DFT (PBEsol) gives In3AlGa2As3Sb3 (space group P31m) a calculated band gap E_g of 0.0 eV. r2SCAN meta-GGA gives the interface between AuW and a-HfO2 (remark: a learned potential made the glass) a separated-electrode WF of 4.58 eV and an unrelaxed W_ad of 0.936 J/m². WC gives TaCoCuAl (space group Pmm2) a calculated band gap E_g of 0.0 eV. DFT (PBEsol) predicts that Fe4IrAl5 (space group P4/mmm) (under biaxial strain of -0.8% in the (001) plane) has an electronic density of states near the Fermi level (within about 0.2 eV) of 0.896 states/eV per atom, a spin polarisation in the vicinity of the Fermi level of -67.84 %, a maximum site-projected spin moment of 0.755 μB, an elastic strain energy of 1.509 meV per atom and a direction-averaged in-plane stress σ_ip (positive for tension) of -2.644 GPa. r2SCAN+rVV10 with HSE06 band edges gives Li_i in BiO(IO3) (space group Pca21) (chemical potential limit: equilibrium with host decomposition phases) (remark: further charges may be stable) a formation energy (charge +1, Fermi level at VBM) of -0.33 eV. r2SCAN+rVV10 with HSE06 band edges gives Er_Bi in Bi2Se2S (space group Pnma) (Wyckoff position 4c at (0.01, 0.25, 0.17)) (remark: further charges may be stable; 4f levels left out) an ε(2+/0) − E_v of 0.31 eV and an E_c − ε(2+/0) of 1.23 eV. r2SCAN meta-GGA gives Sr2RhPtAl4 (space group Amm2) a 4d-projected local density of states at the Fermi level per eV per strontium atom of 0.45, a 4d-projected local density of states at the Fermi level per eV per rhodium atom of 0.38, a 5d-projected local density of states at the Fermi level per eV per platinum atom of 0.18 and a 3p-projected local density of states at the Fermi level per eV per aluminum atom of 0.41. HSE06 hybrid DFT gives BaCuZnAs2 (space group I-4m2) an electronic density of states near the Fermi level (within about 0.2 eV) of 0.343 states/eV per atom. r2SCAN meta-GGA gives Cr2FePt9 (space group P4/mmm) an incompressibility of 243 GPa. r2SCAN meta-GGA predicts that Ba3InCl3F6 (space group P63/m) has an In–F nearest-neighbor distance of 2.10 angstrom, a Ba–F nearest-neighbor distance of 2.72 angstrom and a Ba–Cl nearest-neighbor distance of 3.16 angstrom. r2SCAN meta-GGA predicts that Ta6C3N (space group R3) has a 5d-projected local density of states at the Fermi level per eV per tantalum atom of 0.61, a 2p-projected local density of states at the Fermi level per eV per carbon atom of 0.16 and a 2p-projected local density of states at the Fermi level per eV per nitrogen atom of 0.14. r2SCAN+rVV10 with HSE06 band edges gives the 2D heterostructure WSe2/PtTe2 a CBO (WSe2 relative to PtTe2) of 0.423 eV. r2SCANh gives inverse spinel CoGa2O4 (space group Imma) (lattice parameters and atomic positions from r2SCAN+U) a calculated E_g^dir of 2.06 eV. DFT-LDA gives B2NP (space group P-4m2) a lowest Γ-point phonon frequency excluding acoustic modes (imaginary reported as negative) of 258.3 cm^-1. r2SCAN meta-GGA predicts that Ba2AuIn2 (space group C2/m) has an unscreened Drude ħω_p of 2.89 eV, an unscreened plasma energy (minimum over polarisation directions) of 1.86 eV, a lowest plasmon energy ħω_pl of 9.28 eV, a negative of the ratio of the real to the imaginary part of the permittivity at 633 nm of 0.05, a solar absorptivity of the opaque material of 47 % and a VLT (10 nm film) of 38 %. r2SCAN meta-GGA gives Ta7Ru6B8 (space group P6/m) a volume per atom of 12 Å3/atom. r2SCAN+rVV10 with HSE06 band edges gives the hexagonal CdSe (10-10)/BaAl2Te4 (100) interface a VBO (CdSe relative to BaAl2Te4) of -0.0625 eV and a CBO (CdSe relative to BaAl2Te4) of -0.617 eV. r2SCAN meta-GGA predicts that Gd on Ge's site in amorphous GeO2 (mean over sites) (remark: the same calculation in HSE06 failed its lab check; a learned potential made the glass) has an ε(0/1−) − E_v of 1.36 eV. r2SCAN meta-GGA predicts that Co2NiAl (space group I-4m2) has an enthalpy of formation of -0.2 eV/atom. r2SCAN meta-GGA gives Ba2Ag5In4 (space group Fmmm) an average Bader volume per Ba atom of 29.6 Å³, an average Bader volume per Ag atom of 25.5 Å³ and an average Bader volume per In atom of 25.9 Å³. r2SCAN+U gives BaBiPuO6 (space group P-31c) a mean Bader charge on barium atoms of 1.70 e, a mean Bader charge on bismuth atoms of 2.00 e, a mean Bader charge on plutonium atoms of 2.72 e and a mean Bader charge on oxygen atoms of -1.07 e. DFT (PBEsol) gives NbNi8 (space group I4/mmm) a mass density of 9.41 g cm⁻³ and a Fermi-level density of states of 1.23 per eV per atom. r2SCAN+SOC predicts that NbVIr2 (space group P4/mmm) has an orbital moment per Nb atom (M ∥ a) of 0.002 μB, an orbital moment per V atom (M ∥ a) of 0.017 μB, a m_orb(Nb) for M ∥ c of 0.000 μB and a m_orb(V) for M ∥ c of 0.055 μB. r2SCAN meta-GGA predicts that CaAu2Ga5 (space group Immm) has a perceptual lightness L* of 86, a redness (a*) of 0.00, a CIE b* of 1 and a C* of 1. DFT-LDA predicts that B2 PdBe has a shear modulus μ of 39 GPa and an elastic modulus of 110 GPa. r2SCAN+rVV10 predicts that ordered BaTe0.5Se0.375S0.125 (space group R-3m) (at a temperature of 600 K) has a median mean free path of heat carriers of 16 nm, a median group velocity of heat-carrying phonons of 1.6 km s⁻¹ and a median phonon lifetime (heat-carrying modes) of 9.5 ps. r2SCAN+rVV10 gives Cs2OsCl4F2 (space group I4/mmm) an E(VB) − E(VB−1) in the spin channel of the valence-band maximum of 0.49 eV. r2SCAN meta-GGA predicts that ordered Hf0.5Ti0.5Ru (space group P4/mmm) has a principal component of the electric field gradient at the hafnium site of 0.63 ×10²¹ V/m², a Hf-site field-gradient asymmetry parameter of 0.00, a Hf quadrupolar coupling magnitude of 51.0 MHz, a frequency of the uppermost Hf NQR line of 10.9 MHz, a principal component of the electric field gradient at the titanium site of -0.44 ×10²¹ V/m² and a Ti-site field-gradient asymmetry parameter of 0.00. r2SCAN meta-GGA gives zircon-type NbBO4 an average vibrational frequency of the niobium atoms of 278 cm^-1, an average vibrational frequency of the boron atoms of 797 cm^-1 and an average vibrational frequency of the oxygen atoms of 546 cm^-1. r2SCAN meta-GGA gives the (001) surface of Ba3Sn2O7 (space group I4/mmm) (ending in O over Ba) a shift of the outer O atoms toward the vacuum, relative to the slab midplane of -0.02 angstrom. r2SCAN meta-GGA predicts that Ba8RhAg6 (space group R-3) has a n(Ba 5p) per atom summed over filled states of 6.0, an E_F-referenced center of mass of the occupied Ba 5p partial DOS of -14.30 eV, a n(Rh 4d) per atom summed over filled states of 9.1, an E_F-referenced center of mass of the occupied Rh 4d partial DOS of -1.76 eV, a n(Ag 4d) per atom summed over filled states of 9.9 and an E_F-referenced center of mass of the occupied Ag 4d partial DOS of -4.92 eV. r2SCAN meta-GGA predicts that ordered Sc0.25Al0.75N (space group R3m) ((0001) biaxial strain, ε_∥ = +1.5%, ε_⊥ = 0) has a calculated band gap E_g of 3.5 eV.